Calculated properties

r2SCAN+rVV10 predicts that Tc2WGe (Fm-3m, cubic) has a cell volume V (16 atoms) of 229.8 Å³.
r2SCAN gives HgHf (P4/nmm, tetragonal) a unit cell volume (Z = 2) of 85.68 Å³.
r2SCAN gives Li5Ag2CuMg4Ge4Te16 (P-4) a volume of the unit cell of 1000 Å³, a number of atoms in the cell of 32 and a volume per atom of 31.26 Å³.
r2SCAN predicts that TiV2 (P63/mmc) has a unit cell volume (12 atoms) of 176.6 Å³.
PET-OMat-S+D3(BJ) (machine-learned potential) predicts that Hg4S2SeTe (Amm2, orthorhombic) has a cell volume of 465.1 Å³, a number of formula units Z of 2 and a volume per atom of 29.07 Å³.
r2SCAN+rVV10 gives Hf7Cu4S16 (R-3m, rhombohedral) a conventional cell volume (hexagonal axes) of 1648 Å³, a number of formula units Z of 3 and a volume per atom of 20.35 Å³.
HSE06 gives AlGaMgSeS2Te (P1, triclinic) a unit-cell volume of 179.6 Å³ and a number of formula units Z of 1.
r2SCAN+rVV10 gives C14H8N2O9Ru3 (P-1) a unit cell volume (72 atoms) of 898.6 Å³.
r2SCAN+rVV10 predicts that AlAs3S5Cl4 (P21/m, monoclinic) has a cell volume of 682.0 Å³ and a number of formula units Z of 2.
PBEsol predicts that CV2 (P-3m1, trigonal) has a cell volume V (3 atoms) of 31.76 Å³.
HSE06 gives GaAuSe2 (I-42m, tetragonal) a volume of the conventional unit cell of 436.3 Å³ and a number of formula units Z of 4.
PET-MAD-S 1.6 (machine-learned potential) gives In2Rb2Br3F3 (R3m, rhombohedral) a cell volume (hexagonal axes) of 818.4 Å³ and a number of formula units Z of 3.
HSE06 gives GaBeBO4 (I-4, tetragonal) a volume of the conventional unit cell of 122.4 Å³ and a number of formula units Z of 2.
PBEsol predicts that Ga3Co (P42/mnm, tetragonal) has a unit cell volume (Z = 4) of 242.0 Å³.
PET-MAD-S 1.6 (machine-learned potential) predicts that Zn4MgSe4Te (Imm2, orthorhombic) has a volume of the unit cell of 490.8 Å³ and a number of formula units Z of 2.
WC predicts that CuTaGe2 (P4/nmm, tetragonal) has a unit cell volume of 119.9 Å³ and a number of formula units Z of 2.
r2SCAN predicts that RhYLiP (F-43m, cubic) has a unit-cell volume of 248.2 Å³, a number of atoms in the cell of 16 and a volume per atom of 15.51 Å³.
r2SCAN+rVV10 predicts that K5Ti3O6F5 (P21) has a cell volume V of 1053 Å³, a number of formula units Z of 4 and a volume per atom of 13.86 Å³.
r2SCAN predicts that CaPbO3 (Pnma) has a unit cell volume (Z = 4) of 273.6 Å³ and a volume per atom of 13.68 Å³.
r2SCAN gives MgTeO4 (F-43m, cubic) a unit-cell volume of 629.8 Å³ and a number of formula units Z of 4.
MACE-MPA-0 (machine-learned potential) predicts that Co6AlTa (P-6m2, hexagonal) has a cell volume V (Z = 1) of 94.86 Å³.
rVV10 gives ZrS3 (P21/m, monoclinic) a cell volume of 171.1 Å³ and a number of formula units Z of 2.
r2SCAN predicts that FeCoMnNi (P4mm) has a unit cell volume (Z = 1) of 47.70 Å³.
r2SCAN gives In2Sr2Ba3Se6 (R-3m, rhombohedral) a unit-cell volume (hexagonal axes, 39 atoms) of 1326 Å³.
r2SCAN+rVV10 predicts that D019 Al3Y (P63/mmc, hexagonal) has a unit cell volume of 155.9 Å³ and a number of formula units Z of 2.
r2SCAN+rVV10 predicts that Sr2NI (R-3m) has a conventional cell volume (hexagonal axes, 12 atoms) of 319.0 Å³.
BLYP gives GaZnPtRh (Pmmm, orthorhombic) a volume of the conventional unit cell of 60.99 Å³ and a number of atoms in the cell of 4.
BLYP gives BaMgAg (P-6m2) a unit cell volume of 103.8 Å³ and a number of atoms in the cell of 3.
PBEsol gives GaIn3Te3Se (Immm, orthorhombic) a cell volume of 429.3 Å³ and a number of formula units Z of 2.
LDA predicts that TiS2 (P-3m1, trigonal) has a unit cell volume of 51.78 Å³ and a number of atoms in the cell of 3.
PBEsol predicts that AlSb (F-43m, cubic) has a volume of the conventional unit cell (Z = 4) of 234.7 Å³.
SCAN+rVV10 predicts that AuAg (P4/nmm) has a volume of the conventional unit cell (4 atoms) of 68.06 Å³.